First-principles data

We ran r2SCAN+rVV10 on rhombohedral CmHCl$_{2}$ [R3m] (600 K) and found that its lattice thermal conductivity within one 100 nm grain (a) is 4.2 W/(m K), its lattice thermal conductivity within one 100 nm grain (b) is 4.2 W/(m K) and its lattice thermal conductivity within one 100 nm grain (c) is 0.40 W/(m K). When monoclinic AgYSe$_{2}$ [Cm] is calculated with DFT-r2SCAN, the electron density of states mass is 0.25 m_e, the effective density of conduction states at 300 K is 3.2e+18 per cm³, the distance to the next conduction band is 0.41 eV, the hole mass is 0.49 m_e, the hole density of states mass is 1.2 m_e and the effective density of valence states at 300 K is 3.4e+19 per cm³.